Computed values

Task: estimate the r2SCAN meta-GGA result for Pt2Mo-type VNi2 [Immm].
Answer: unit cell volume (Z = 2) 66.60 Å³

Q: What does DFT-LDA give for TaNbW2S8 [Cmmm, #65]?
A: The unit cell volume is 449.3 Å³ and the number of formula units Z is 2.

Task: estimate the B3LYP result for Na3AlF6 [P21/c, #14].
Answer: unit cell volume 239.0 Å³, number of atoms in the cell 20 and volume per atom 11.95 Å³

Q: What does DFT (PBEsol) give for PbHfO3 [Ima2, #46]?
A: The unit cell volume is 298.2 Å³ and the number of formula units Z is 4.

Q: What does LAK give for Co3GaN [Pm-3m] (remark: doubtful)?
A: The unit cell volume (5 atoms) is 54.65 Å³ and the volume per atom is 10.93 Å³.

Task: estimate the MACE-MPA-0 (machine-learned potential) result for KMo2S6 [Fd-3m, #227].
Answer: unit cell volume 1823 Å³, number of formula units Z 8 and volume per atom 25.32 Å³

Task: estimate the r2SCAN meta-GGA result for andalusite (Al2SiO5).
Answer: unit cell volume (32 atoms) 342.0 Å³ and volume per atom 10.69 Å³

Task: estimate the PET-OMAD-S (machine-learned potential) result for ordered In0.5Ga0.5P0.75As0.25 [Pmm2, #25].
Answer: unit cell volume (8 atoms) 186.6 Å³

Q: What does r2SCAN meta-GGA give for Sr2MgBi2 [Cmc21]?
A: The unit cell volume is 718.7 Å³ and the number of formula units Z is 4.

Q: What does PET-OMAD-S (machine-learned potential) give for SiC [I-4, #82]?
A: The unit cell volume is 214.0 Å³, the number of formula units Z is 10 and the volume per atom is 10.70 Å³.

Q: What does SCAN give for rock-salt NbC [Fm-3m]?
A: The unit cell volume (8 atoms) is 89.21 Å³ and the volume per atom is 11.15 Å³.

Task: estimate the GFN1-xTB (tight binding) result for In6P5N [P31m, #157].
Answer: unit cell volume 299.2 Å³ and number of formula units Z 1

Task: estimate the r2SCAN meta-GGA result for Ga5RuO4 [C2/m].
Answer: unit cell volume 1930 Å³ and number of formula units Z 16

Task: estimate the PET-OMat-S (machine-learned potential) result for B2 MgAg [Pm-3m].
Answer: unit cell volume 37.06 Å³ and number of atoms in the cell 2

Q: What does r2SCAN+rVV10 give for Cs2AgSbBr6 double perovskite [Fm-3m, #225]?
A: The unit cell volume (40 atoms) is 1380 Å³.

Q: What does PET-OMat-S (machine-learned potential) give for PtB [I4/mmm, #139]?
A: The unit cell volume (8 atoms) is 111.7 Å³.

Q: What does DFT (PBEsol) give for Sr3Hf2SnO9 [P4/mmm]?
A: The unit cell volume (Z = 1) is 204.6 Å³ and the volume per atom is 13.64 Å³.

Q: What does PBE+U give for SrMnZnF6 [P-31c, #163]?
A: The unit cell volume is 276.7 Å³, the number of formula units Z is 2 and the volume per atom is 15.37 Å³.

Task: estimate the DFT (PBE) result for Sr2F3Cl [R3m].
Answer: unit cell volume (hexagonal axes) 372.0 Å³ and number of atoms in the cell 18

Q: What does r2SCAN meta-GGA give for Ba2LaSbO6 [C2/m, #12]?
A: The unit cell volume (20 atoms) is 323.2 Å³.

Task: estimate the MACE-MPA-0 (machine-learned potential) result for TaNi6Tl [P4/mmm].
Answer: unit cell volume 104.1 Å³ and number of formula units Z 1

Task: estimate the PET-OMat-S (machine-learned potential) result for K4ZnAs2 [R-3m, #166].
Answer: unit cell volume (hexagonal axes) 789.2 Å³ and number of atoms in the cell 21

Task: estimate the r2SCAN meta-GGA result for Ga2Si2O7 [C2/m, #12].
Answer: unit cell volume (Z = 2) 229.0 Å³

Task: estimate the DFT (PBE) result for FePb2TaO6 [Fm-3m, #225] (remark: not the ground state).
Answer: unit cell volume (Z = 4) 526.9 Å³

Q: What does r2SCAN meta-GGA give for Rb2InNp3O12 [C2/m, #12]?
A: The unit cell volume is 651.6 Å³, the number of formula units Z is 2 and the volume per atom is 18.10 Å³.

Q: What does r2SCAN meta-GGA give for wurtzite SiGe [P63mc]?
A: The unit cell volume (4 atoms) is 85.14 Å³.

Task: estimate the BEEF-vdW result for Al2In4N4SbP [Cm].
Answer: unit cell volume 441.8 Å³, number of formula units Z 2 and volume per atom 18.41 Å³

Task: estimate the DFT (PBEsol) result for Ga2NP [P3m1, #156].
Answer: unit cell volume (Z = 1) 62.06 Å³ and volume per atom 15.51 Å³

Task: estimate the r2SCAN meta-GGA result for Gd3Co8B6 [Fmmm, #69].
Answer: unit cell volume (Z = 4) 755.5 Å³

Q: What does r2SCAN meta-GGA give for In6Al [C2/m, #12] (remark: doubtful: it relaxed to a cell whose proportions differ from the given one's by over 8%)?
A: The unit cell volume (Z = 2) is 355.0 Å³ and the volume per atom is 25.36 Å³.

Task: estimate the r2SCAN meta-GGA result for open-framework Si (Si24).
Answer: unit cell volume 519.6 Å³ and number of atoms in the cell 24

Task: estimate the rev-vdW-DF2 result for ordered CsSnBr2.5Cl0.5 [Pmc21, #26].
Answer: unit cell volume (20 atoms) 731.4 Å³